Calculated properties

r2SCAN+rVV10 gives CrSiTeO₇ (space group P2₁/c, no. 14) a mass per unit volume of 5.08 g/cm3, a decomposition energy ΔEd (compound minus competing phases) of 67 meV/atom and an E_coh of 5.04 eV/atom.

HSE06 hybrid DFT gives Na₂LiAsSe₄ (space group I4̄, no. 82) a mass per unit volume of 3.552 g/cm3, a nearest-neighbor distance averaged over all atoms of 2.541 Å, a lattice parameter a of 7.208 Å, a c-axis length of 7.986 Å and an average distance from the As site to its 4 nearest neighbors of 2.319 Å.

r2SCAN+rVV10 gives BiAlS₃ (space group Ama2, no. 40) (remark: elastically unstable) a mass per unit volume of 4.30 g/cm3.

r2SCAN meta-GGA predicts that AgTe₃ (space group Im3̄m, no. 229) has a mass per unit volume of 7.14 g/cm3, a decomposition energy ΔEd (compound minus competing phases) of 27 meV/atom, an E_coh of 2.43 eV/atom and a DOS at the Fermi level of 0.64 per eV per atom.

r2SCAN+U predicts that Cu₂CoScO₅ (space group P2₁, no. 4) has a mass per unit volume of 5.38 g/cm3 and a decomposition energy ΔEd (compound minus competing phases) of 71 meV/atom.

r2SCAN meta-GGA predicts that SrRuSi₂ (space group Cmcm, no. 63) has a mass per unit volume of 5.20 g/cm3, a decomposition energy ΔEd (compound minus competing phases) of 46 meV/atom, an E_coh of 4.95 eV/atom and a DOS at the Fermi level of 0.54 per eV per atom.

r2SCAN+rVV10 predicts that Mg₂₄Zn₇MnTe₃₂ (space group P4̄3m, no. 215) has a mass per unit volume of 4.18 g/cm3, a decomposition energy ΔEd (compound minus competing phases) of 15 meV/atom and an E_coh of 3.06 eV/atom.

r2SCAN meta-GGA predicts that RuIrSn₈ (space group C222, no. 21) has a mass per unit volume of 8.87 g/cm3, a decomposition energy ΔEd (compound minus competing phases) of 69 meV/atom, an E_coh of 4.03 eV/atom and a DOS at the Fermi level of 0.44 per eV per atom.

r2SCAN meta-GGA predicts that La₅Cu₁₉P₁₂ (space group P6̄2m, no. 189) has a mass per unit volume of 6.79 g/cm3, a decomposition energy ΔEd (compound minus competing phases) of 9 meV/atom, an E_coh of 4.34 eV/atom and a DOS at the Fermi level of 0.25 per eV per atom.

r2SCAN+U predicts that AgCrO₄ (space group P1̄, no. 2) has a mass per unit volume of 4.39 g/cm3 and a decomposition energy ΔEd (compound minus competing phases) of 41 meV/atom.

r2SCAN+rVV10 predicts that glassy Sn-Ga-Zn-O (cation ratio Sn:Ga:Zn = 61:32:7) (remark: a learned potential made the glass) has a dens. of 6.21 g/cm3.

r2SCAN+rVV10 gives Bi₂MoO₅ (space group P2₁/c, no. 14) a mass per unit volume of 8.41 g/cm3, a decomposition energy ΔEd (compound minus competing phases) of 71 meV/atom, an E_coh of 4.82 eV/atom and a DOS at the Fermi level of 0.15 per eV per atom.

DFT (PBEsol) gives Pd₄Au (space group Immm, no. 71) a mass per unit volume of 13.76 g/cm3, a nearest-neighbor distance averaged over all atoms of 2.735 Å, a lattice parameter a of 2.778 Å, a unit-cell edge length b of 3.895 Å, a c-axis length of 13.89 Å and an average bond length from Pd to its 11 closest atoms of 2.761 Å.

r2SCAN meta-GGA gives Zr₃RuGa₃Ge₂ (space group P6̄2m, no. 189) a mass per unit volume of 7.77 g/cm3.

r2SCAN+rVV10 predicts that glassy Nb-Ge-Ti-La-O (cation ratio Nb:Ge:Ti:La = 51:17:17:15) (remark: a learned potential made the glass) has a mass density ρm of 4.634 g/cm3, a modulus of elasticity in tension of 75.473 GPa, an average number of nearest neighbors per cation of 5.712, a mean bond distance of 2.052 Å and a formation energy of -2.890 eV/atom.

r2SCAN+rVV10 gives glassy Hf-La-Si-O (cation ratio Hf:La:Si = 55:36:9) (remark: a learned potential made the glass) a mass density ρm of 7.597 g/cm3, a modulus of elasticity in tension of 108.038 GPa, an average number of nearest neighbors per cation of 6.368, a mean bond distance of 2.244 Å and a formation energy of -3.700 eV/atom.

vdW-DF-cx predicts that Ge2Se3 (space group P63/mmc) has a mass per unit volume of 5.73 g/cm3 and a DOS at the Fermi level of 0.29 per eV per atom.

r2SCAN+rVV10 predicts that In₅Te₆ (space group R3̄m, no. 166) has a mass per unit volume of 6.63 g/cm3, a decomposition energy ΔEd (compound minus competing phases) of 29 meV/atom, an E_coh of 2.97 eV/atom and a DOS at the Fermi level of 0.34 per eV per atom.

r2SCAN+rVV10 predicts that amorphous In60Al40 oxide (remark: a learned potential made the glass) has a mass density ρm of 5.531 g/cm3, a modulus of elasticity in tension of 117.360 GPa, an average number of nearest neighbors per cation of 5.125, a mean bond distance of 2.031 Å and a formation energy of -2.350 eV/atom.

r2SCAN meta-GGA gives CaTe (space group F-43m) a mass per unit volume of 3.14 g/cm3, a decomposition energy ΔEd (compound minus competing phases) of 282 meV/atom and an E_coh of 3.82 eV/atom. In experiments on CaTe (B1, Fm-3m), the density is 4.33 g/cm³. In experiments on CaTe (Fm-3m), the cohesive energy is 662 kJ/mol (heats of formation).

HSE06 hybrid DFT predicts that Na₂SrSbF (space group P4/mmm, no. 123) has a mass per unit volume of 3.872 g/cm3, a nearest-neighbor distance averaged over all atoms of 2.629 Å, a lattice parameter a of 4.797 Å, a c-axis length of 5.112 Å and an average distance from the Sb site to its 12 nearest neighbors of 3.468 Å.

r2SCAN+U gives Nd₂WO₆ (neodymium oxytungstate) (space group P2/c, no. 13) a mass per unit volume of 7.67 g/cm3 and a decomposition energy ΔEd (compound minus competing phases) of 7 meV/atom. Experiment gives Nd2WO6 (monoclinic, scheelite-related, C2/c) a density of 7.55 g/cm³ (single crystal, X-ray density, X-ray diffraction).

r2SCAN+U+rVV10 gives TlPbMn₂SeBr₅ (space group Amm2, no. 38) a mass per unit volume of 5.99 g/cm3 and a decomposition energy ΔEd (compound minus competing phases) of 11 meV/atom.

r2SCANh gives AgIrO₃ (space group Pmma, no. 51) a mass per unit volume of 9.42 g/cm3 and a decomposition energy ΔEd (compound minus competing phases) of 53 meV/atom.

r2SCAN+rVV10 gives glassy germanium-antimony-selenium-sulfur (29 at.% Ge, 27 at.% Sb, 16 at.% Se and 28 at.% S) (remark: a learned potential made the glass) a mass density ρm of 4.596 g/cm3, a modulus of elasticity in tension of 28.567 GPa, a mean coordination number of 2.890, a mean bond distance of 2.516 Å and a formation energy of -0.104 eV/atom.

r2SCAN+U predicts that Na₃FeO₃ (space group Cc, no. 9) has a mass per unit volume of 3.00 g/cm3 and a decomposition energy ΔEd (compound minus competing phases) of 7 meV/atom.

r2SCAN meta-GGA predicts that Li₄RhH₄ (space group I4/m, no. 87) has a mass per unit volume of 2.81 g/cm3, a decomposition energy ΔEd (compound minus competing phases) of -14 meV/atom, an E_coh of 2.80 eV/atom and a DOS at the Fermi level of 0.13 per eV per atom. As measured, it has a density of 2.707 g/cm³ (tetragonal, single crystal, single-crystal X-ray diffraction).

r2SCAN+rVV10 predicts that SiO₂(NO₂)(NO₃) (space group R3̄m, no. 166) has a mass per unit volume of 2.29 g/cm3, a decomposition energy ΔEd (compound minus competing phases) of 40 meV/atom and an E_coh of 4.46 eV/atom.

r2SCAN meta-GGA gives CuGaWMo₂O₈ (space group Cmc2₁, no. 36) a mass per unit volume of 7.56 g/cm3, a decomposition energy ΔEd (compound minus competing phases) of 106 meV/atom and an E_coh of 5.62 eV/atom.

r2SCAN+rVV10 gives amorphous Si86Ca14 oxynitride with 64% N (remark: a learned potential made the glass) a mass density ρm of 2.943 g/cm3, a modulus of elasticity in tension of 182.856 GPa, an average number of nearest neighbors per cation of 4.364, a mean bond distance of 1.882 Å and a formation energy of -1.775 eV/atom.

r2SCAN meta-GGA predicts that NaZnZr₂F₁₁ (space group C2/m, no. 12) has a mass per unit volume of 3.74 g/cm3.

r2SCAN meta-GGA gives Li₃Cd (space group I4/mmm, no. 139) a mass per unit volume of 3.01 g/cm3, a decomposition energy ΔEd (compound minus competing phases) of -2 meV/atom, an E_coh of 1.62 eV/atom and a DOS at the Fermi level of 0.37 per eV per atom.